Computed values

Cd$_{2}$SbBr [I$\bar{4}$2d]; HSE06+D3; energy of formation: -0.28 eV/atom